First-principles data

Formula & Symmetry & System & measured & Functional & Remark & Result \\
\hline
zinc beryllium telluride ZnBe3Te4 & No. 215 & tellurium on the zinc site & - & r2SCAN with HSE06 band edges & - & ZPL energy for hole capture by the -1 charge state 1.73 eV; Franck–Condon relaxation energy on hole trapping by the -1 charge state 0.78 eV; ⟨ħω⟩ (h⁺ capture, initial q = -1) 16 meV; lower bound to the Huang-Rhys S factor for hole capture at a centre in charge state -1 47.8; classical energy barrier for hole capture by multiphonon emission at charge -1 0.29 eV; free-to-bound emission peak (radiative hole capture, initial q = -1) 0.95 eV \\
Cm2PoO2 & No. 139 & - & - & r2SCAN meta-GGA & - & mean Bader volume per curium atom 19.1 Å³; mean Po Bader volume 42.0 Å³; mean O Bader volume 12.8 Å³ \\
LaSeSiY & No. 160 & on the lattice of LaYGeSe & - & r2SCAN meta-GGA & - & mean nearest-neighbor separation 2.967 Å; average distance from the Si site to its 6 nearest neighbors 2.967 Å \\
CsRbS2SnTe & No. 12 & - & - & r2SCAN+rVV10 & - & occupation n_5p per Cs atom 6.0; occupied Cs 5p band center relative to the valence band maximum -7.97 eV; occupation n_4p per Rb atom 6.0; occupied Rb 4p band center relative to the valence band maximum -10.46 eV; occupation n_5s per Sn atom 1.2; occupied Sn 5s band center relative to the valence band maximum -7.94 eV \\
copper zinc silicon selenide & No. 121 & at 600 K & - & r2SCAN meta-GGA & - & lattice thermal conductivity (κl) along [100] 2.6 W/mK; lattice thermal conductivity along [010] 2.6 W/mK; lattice thermal conductivity along [001] 2.4 W/mK \\
C16H28N2O5S & No. 1 & - & - & r2SCAN+rVV10 & - & E_above_hull 203 meV per atom; cohesive energy of the solid 4.39 eV/atom; ρ 1.36 g cm⁻³ \\
yttrium rhodium phosphide Y3Rh7P4 & No. 12 & - & - & r2SCAN meta-GGA & - & bulk modulus K 175 GPa \\
2H-MoS2 & P63/mmc & F on S's site next to a vacancy of S & - & HSE06 hybrid DFT & F_S–v_S(+1) has its parts in two layers & pairing energy ((F_S-Vac_S)• from F_S• + Vac_S×, > 0 is attractive) 0.01 eV \\
Sb(0001) grown on ZrSi2(010) & - & - & - & r2SCAN+rVV10 & - & work of separation per unit area 1.59 J m-2; shortest nearest-neighbor distance across the interface 2.69 Å; work function difference (Sb minus ZrSi2) 0.911 eV \\
BaFeIrAs2 & I-4m2 & - & - & r2SCAN meta-GGA & - & Vzz(Ba) -7.75 ×10²¹ V/m²; Ba-site field-gradient asymmetry parameter 0.10; magnitude of e²qQ/h at the Ba site 44.2 MHz; max. NQR freq. (Ba) 22.1 MHz; Vzz(Fe) 1.50 ×10²¹ V/m² \\
Sc4CoPt2 intermetallic & No. 166 & - & - & r2SCAN meta-GGA & - & Vzz(Co) 0.54 ×10²¹ V/m²; Co-site field-gradient asymmetry parameter 0.86; magnitude of e²qQ/h at the Co site 5.49 MHz; max. NQR freq. (Co) 1.08 MHz \\
AsHgInSe & No. 160 & - & - & r2SCAN meta-GGA & - & magnetic moment 0.0 μB per atom \\
C10H10AuClN2S2 & C2/c & - & - & r2SCAN+rVV10 shifted to the HSE06 gap & - & nb(589 nm) 1.83; refractive index at 589 nm at 15° to the c axis 2.02; n(589 nm) at 22° from the a axis 2.41 \\
Al15Cu16S16SbSe16 & No. 1 & no spin & - & r2SCANh & - & volume per atom 20 Å³ per atom \\
AsGaPTl & No. 160 & on the lattice of InGaPAs & - & LAK & doubtful: the gap is so narrow that the bands may be crossed or inverted & calculated minimum direct band gap 0.050 eV \\
Ir3RhAl6 intermetallic & No. 156 & - & - & HSE12s & - & DOS within ~0.4 eV of EF 0.405 states/eV per atom \\
titanium vanadium oxide TiV2O7 & No. 2 & - & - & r2SCAN+U & - & magnetic moment 0.0 μB per atom \\
quaternary Heusler FeGaMnNi & - & - & - & r2SCAN meta-GGA & - & free-carrier plasma frequency 3.74 eV; RMS Fermi velocity 3.70 ×10⁵ m/s; λ × ρ0 15.3 ×10⁻¹⁶ Ω m²; spin polarization of the current 55 % \\
AcGeO5Y & No. 15 & - & - & r2SCAN meta-GGA & - & ΔEf -3.1 eV/atom \\
CNb2Si & No. 194 & - & - & r2SCAN meta-GGA & - & product of resistivity and electron mean free path along the least favourable axis 20.1 ×10⁻¹⁶ Ω m² \\
BaPt2Cd4 intermetallic & No. 136 & - & - & r2SCAN+D3(BJ)-ATM & - & DOS within ~0.4 eV of EF 0.328 states/eV per atom \\
Na2NiBeGa4As3 & P63/mmc & - & - & r2SCAN meta-GGA & - & ρ 4.92 g cm⁻³; formation energy with respect to competing phases 27 meV per atom; cohesive energy of the solid 3.22 eV/atom; electronic density of states at the Fermi level N(EF) 0.08 per eV per atom \\
NaPd3Si2 & Imm2 & - & density 6.68 g/cm³ (orthorhombic, directly measured, not X-ray density) & r2SCAN meta-GGA & - & elastic shear modulus 51.6 GPa; modulus of elasticity 135 GPa; Poisson's ratio ν 0.31; ρ 6.75 g cm⁻³; bulk modulus B 110 GPa; universal elastic anisotropy index 0.38 \\
Ag3Cl2F6Sn & No. 12 & - & - & r2SCAN meta-GGA & - & ΔEf -1.7 eV/atom \\